Simulation summary

Task: estimate the DFT-PBEsol result for RbKNa4H6 (space group No. 12).
Answer: polycrystalline shear wave velocity 2.678 km s⁻¹ and Debye temperature ΘD from the average sound velocity 339.4 K

Q: What does DFT (r2SCAN) give for SrScO(BO3) (space group No. 62)?
A: The single-crystal elastic constant C44 is 18.2 GPa, the single-crystal elastic constant C55 is 78.4 GPa and the single-crystal elastic constant C66 is 30.3 GPa.

Q: What does hybrid DFT (HSE06) give for ZnPSeS2 (space group No. 12)?
A: The calculated direct gap Eg^dir is 3.10 eV.

Task: estimate the r²SCAN+rVV10 result for Bi2Cu2InO4Te2 (space group I4/mmm).
Answer: 5s-projected electron count per In site in the occupied bands 0.6, band center ε_5s − EF of occupied In states -6.84 eV, 5p-projected electron count per In site in the occupied bands 0.7, band center ε_5p − EF of occupied In states -5.28 eV, 2p-projected electron count per O site in the occupied bands 4.9 and band center ε_2p − EF of occupied O states -4.40 eV